First-principles data

r²SCAN+rVV10 predicts that C12H12Na2O14Rb2 (P-1) has a ΔE(VB1–VB2) of 0.03 eV.
r2SCAN gives Rb<sub>2</sub>BiNpO<sub>6</sub> (Fm-3m, cubic) a ΔE(VB1–VB2) of 0.56 eV.
r2SCAN predicts that Cs₂NaAsO₄ (P2₁/m, no. 11) has a ΔE(VB1–VB2) of 0.00 eV.
r²SCAN+rVV10 predicts that C<sub>17</sub>H<sub>13</sub>BrN<sub>4</sub>O<sub>2</sub> (P-1, triclinic) has a ΔE(VB1–VB2) of 0.10 eV.